Computed values

Calculations on CaTiSeO6 (P-31c) with DFT-HSE06 yield a computed VBM–CBM gap of 3.92 eV.
Calculations on ZrPtSSe3 (Pm) with QSGW yield a computed VBM–CBM gap of 1.07 eV.
With DFT-HSE06, we obtain for CuMg30NiO32 (P4/mmm) a computed VBM–CBM gap of 3.24 eV.
Calculations on Al3NAs2 (I-4m2) (-1.5% uniaxial strain along [110]) with AM05 (remark: doubtful: the gap is so narrow that the bands may be crossed or inverted) yield a computed VBM–CBM gap of 0.11 eV.